DFT results

DFT-r2SCAN predicts that the (010) Ni₂CoMoSi₅ surface (space group Imm2) (7.6 Å thick layer) has a density of states within about 0.2 eV of the Fermi energy of 0.425 states/eV per atom.